formula; space group; system; theory; mean transverse strain [%]
GeSiC; P3m1, no. 156; uniaxial strain ∥ [0001]: -1%; DFT (r2SCAN); 0.306
ordered GaP0.5Sb0.5; R3m, no. 160; uniaxial strain ∥ [0001]: -2.4%; DFT (r2SCAN); 0.489
wurtzite zinc selenide; -; uniaxial strain ∥ [1-100]: -2.25%; hybrid DFT (HSE06); 0.655
Sn3SeTe2; P-3m1; -0.5% uniaxial strain along [0001]; DFT (r2SCAN); 0.159